First-principles data

DFT (r2SCAN) run on CoCu4NiAl6 in P2/m finished: cell volume = 148.3 Å³, number of formula units Z = 1, volume per atom = 12.36 Å³
DFT (r2SCAN) run on HfTi₂VSi₄ in Pmm2, no. 25 finished: volume of the conventional unit cell (Z = 1) = 121.4 Å³
DFT (PBE) run on PbSiGe₂ in R3m, no. 160 finished: cell volume V (hexagonal axes, Z = 3) = 326.7 Å³
DFT (r2SCAN) run on beta-gallium nitride finished: unit-cell volume = 91.08 Å³, number of formula units Z = 4
DFT (r2SCAN) run on Sr2PtIrO6 in C2/m finished: cell volume V = 271.8 Å³, number of formula units Z = 2
PET-OMAD-S (machine-learned potential) run on SrCuP in P6₃/mmc, no. 194 finished: unit cell volume (6 atoms) = 120.4 Å³, volume per atom = 20.07 Å³
r2SCAN+rVV10 run on vanadium ditelluride (VTe₂) in Pa-3, no. 205 finished: cell volume = 307.8 Å³, number of formula units Z = 4
SCAN run on RuCoNi₂Si₈ in Cmmm, no. 65 finished: volume of the conventional unit cell = 315.9 Å³, number of atoms in the cell = 24, volume per atom = 13.16 Å³
DFT (r2SCAN) run on Ti₃NbAl₂ in P-3m1, no. 164 finished: unit-cell volume = 99.36 Å³, number of formula units Z = 1
r2SCAN+rVV10 run on LiInSiSe4 in I-4 finished: volume of the conventional unit cell (14 atoms) = 350.0 Å³
PET-OMat-S (machine-learned potential) run on Sc₃Ru₄Zn in R-3m, no. 166 finished: conventional cell volume (hexagonal axes, Z = 3) = 379.6 Å³, volume per atom = 15.82 Å³
DFT (r2SCAN) run on BaB₃O₅(OH) in P2₁, no. 4 finished: volume of the unit cell (22 atoms) = 255.4 Å³
hybrid DFT (HSE06) run on BaBi₂O₆ in Pnma, no. 62 finished: unit cell volume (Z = 4) = 555.1 Å³
r2SCAN+rVV10 run on RbK2Ag3P2 in R-3m finished: volume of the conventional unit cell (hexagonal axes) = 628.3 Å³, number of formula units Z = 3
DFT (r2SCAN) run on CaLaPt in Cmcm finished: unit cell volume (12 atoms) = 377.2 Å³
EAM (force field) run on FeCo₄PdPt₅Cu in Pm, no. 6 finished: volume of the unit cell = 154.6 Å³, number of formula units Z = 1, volume per atom = 12.89 Å³